| formula | symmetry | theory | result |
|---|---|---|---|
| B2 VRu | - | r²SCAN | conventional cell volume (Z = 1) 26.90 Å³; volume per atom 13.45 Å³ |
| chalcopyrite magnesium silicon arsenide | I-42d | SCAN+rVV10 | volume of the conventional unit cell (Z = 4) 370.5 Å³ |
| CrCdSTe | P3m1 | GGA-PBEsol | volume of the conventional unit cell (4 atoms) 84.32 Å³ |
| SrZnSi2N4 | I-4 | WC | conventional cell volume 188.6 Å³; number of formula units Z 2 |
| CdHg4SSeTe3 | Cm | PET-MAD-S 1.6+D3(BJ) (machine-learned potential) | unit cell volume 630.4 Å³; number of formula units Z 2; volume per atom 31.52 Å³ |
| Co2Ag3Cu3 | Amm2 | r²SCAN | cell volume 219.7 Å³; number of formula units Z 2 |
| Ba3Sr4O7 | R-3m | r2SCAN+rVV10 | cell volume (hexagonal axes) 782.5 Å³; number of formula units Z 3; volume per atom 18.63 Å³ |
| Ge5SiN8 | R-3m | GGA-PBEsol | unit cell volume (hexagonal axes) 405.7 Å³; number of formula units Z 3 |
| Li3Ni2 | I41/amd | r²SCAN | unit cell volume (20 atoms) 274.8 Å³ |
| Bi2CoO3(SO4) | Pbcm | r2SCAN+U+rVV10 | unit cell volume 597.5 Å³; number of formula units Z 4 |
| CsAg2AuTe2 | C2/m | r2SCAN+rVV10 | unit cell volume 712.3 Å³; number of formula units Z 4 |
| antiperovskite La3InN | - | GGA-PBE | volume of the conventional unit cell 135.6 Å³; number of atoms in the cell 5 |